| Formula | Symmetry | Case | Theory | Result |
|---|---|---|---|---|
| Pb4SSeTe2 | Pm | - | rVV10 | lowest zone-center optical phonon frequency (negative if imaginary) 20.62 cm-1 |
| HfW5Ga2 | P-4m2 | - | PET-OMat-S (machine-learned potential) | lowest zone-center optical phonon frequency (negative if imaginary) 82.48 cm-1 |
| β-Be3N2 | - | - | r²SCAN | lowest zone-center optical phonon frequency (negative if imaginary) 247.8 cm-1; one-third of the trace of the high-frequency dielectric tensor 4.494; mean long-wavelength refractive index 2.120; Δn (ne − no) 0.172 |
| Pd2AgZn | Fm-3m | - | BEEF-vdW | lowest zone-center optical phonon frequency (negative if imaginary) 125.8 cm-1 |
| BaSc2Zn2 | Cmmm | - | PET-OMat-S (machine-learned potential) | lowest zone-center optical phonon frequency (negative if imaginary) 20.29 cm-1 |
| Sr2ScBiO6 | R-3 | on the lattice of Ba2ScBiO6 | r²SCAN | lowest zone-center optical phonon frequency (negative if imaginary) -33.21 cm-1 |
| Li3LaAs2 | P-3m1 | - | HSE06 | lowest zone-center optical phonon frequency (negative if imaginary) 106.7 cm-1 |
| ordered In0.2Al0.8N | R-3m | at 8 GPa | r²SCAN | lowest zone-center optical phonon frequency (negative if imaginary) 128.8 cm-1; average κL at 300 K 24.99 W m⁻¹ K⁻¹; κph(300 K) perpendicular to the c axis 29.62 W m⁻¹ K⁻¹; lattice thermal conductivity κL along c at 300 K 15.73 W m⁻¹ K⁻¹; κl,avg (300 K, no isotope scattering) 25.03 W m⁻¹ K⁻¹ |
| La6AsP3Se2 | C2 | +1.6% biaxial strain in the (100) plane | PET-OMat-S (machine-learned potential) | lowest zone-center optical phonon frequency (negative if imaginary) 84.44 cm-1 |
| B19 TiPt | Pmma | +1% biaxial strain in the (001) plane | MACE-MPA-0 (machine-learned potential) | lowest zone-center optical phonon frequency (negative if imaginary) 63.09 cm-1 |
| Al4Te2SeS | R3m | - | HSE06+D3 | lowest zone-center optical phonon frequency (negative if imaginary) 15.23 cm-1 |
| Mg6O5Se | C2/m | - | MACE-MPA-0 (machine-learned potential) | lowest zone-center optical phonon frequency (negative if imaginary) -41.05 cm-1 |
| Na2SnGeBr6 | R3 | - | r²SCAN | lowest zone-center optical phonon frequency (negative if imaginary) -68.22 cm-1; mean long-wavelength refractive index 2.191 |
| LaCu2Zn2 | I4/mmm | - | PET-OMAD-S (machine-learned potential) | lowest zone-center optical phonon frequency (negative if imaginary) 86.35 cm-1 |
| Zn2STe | R3m | - | r²SCAN | lowest zone-center optical phonon frequency (negative if imaginary) 37.43 cm-1 |
| Ba2AlTaO6 | Fm-3m | - | r2SCAN+D3(BJ)-ATM | lowest zone-center optical phonon frequency (negative if imaginary) 142.1 cm-1; one-third of the trace of the high-frequency dielectric tensor 4.317; mean long-wavelength refractive index 2.078; Δn (ne − no) 0.000 |
| Zr3Ga | P63/mmc | - | LDA | lowest zone-center optical phonon frequency (negative if imaginary) 71.88 cm-1 |
| NaCuC2 | P4/mmm | -2% biaxial strain in the (110) plane | r2SCAN+D4 | lowest zone-center optical phonon frequency (negative if imaginary) 101.3 cm-1 |
| MoIr | P4/mmm | - | MACE-MPA-0 (machine-learned potential) | lowest zone-center optical phonon frequency (negative if imaginary) 119.3 cm-1 |
| Ta2CrPd9 | P4/mmm | - | SevenNet-l3i5 (machine-learned potential) | lowest zone-center optical phonon frequency (negative if imaginary) 57.74 cm-1 |
| BaRuSb | P4/nmm | - | MACE-MPA-0 (machine-learned potential) | lowest zone-center optical phonon frequency (negative if imaginary) 75.78 cm-1 |
| MgY2Ag | P4/mmm | - | r²SCAN | lowest zone-center optical phonon frequency (negative if imaginary) 89.38 cm-1 |
| CaO | P42/mnm | - | PBEsol | lowest zone-center optical phonon frequency (negative if imaginary) 72.47 cm-1 |
| YAuSi | P63mc | - | MACE-MPA-0 (machine-learned potential) | lowest zone-center optical phonon frequency (negative if imaginary) 65.09 cm-1 |
| ordered BeSe0.4Te0.6 | I-4m2 | at 3 GPa | PBEsol | lowest zone-center optical phonon frequency (negative if imaginary) 68.82 cm-1; average κL at 300 K 45.98 W m⁻¹ K⁻¹; κph(300 K) perpendicular to the c axis 54.29 W m⁻¹ K⁻¹; κl,avg (300 K, no isotope scattering) 68.96 W m⁻¹ K⁻¹ |
| Hf2NbSe2Te4 | P3m1 | - | rVV10 | lowest zone-center optical phonon frequency (negative if imaginary) 18.47 cm-1 |
| TlHgSbBr6 | P312 | - | PBEsol | lowest zone-center optical phonon frequency (negative if imaginary) 15.64 cm-1; one-third of the trace of the high-frequency dielectric tensor 5.143; mean long-wavelength refractive index 2.268 |
| ZrRuCoGa | F-43m | - | PET-OMat-S (machine-learned potential) | lowest zone-center optical phonon frequency (negative if imaginary) 181.3 cm-1 |
| Hf2ZrS4Se2 | P3m1 | - | MACE-MPA-0+D3(BJ) (machine-learned potential) | lowest zone-center optical phonon frequency (negative if imaginary) 18.13 cm-1 |
| Al2In2PAsSb2 | Fmm2 | +2% uniaxial strain along [100] | PET-OMat-S (machine-learned potential) | lowest zone-center optical phonon frequency (negative if imaginary) 58.94 cm-1 |
| alpha-CO | - | at 1 GPa | rVV10 | lowest zone-center optical phonon frequency (negative if imaginary) 45.53 cm-1 |
| TaNbV2C3 | R3m | - | PET-MAD-S 1.6 (machine-learned potential) | lowest zone-center optical phonon frequency (negative if imaginary) 93.77 cm-1 |